Calculated properties

rhombohedral Y2Pt6P in #166 by DFT (r2SCAN) -> ρλ product along the least favorable axis 22.1 ×10⁻¹⁶ Ω m²
orthorhombic Ca2Pd2Cu in #43 by DFT (r2SCAN) -> ρλ product along the least favorable axis 29.6 ×10⁻¹⁶ Ω m²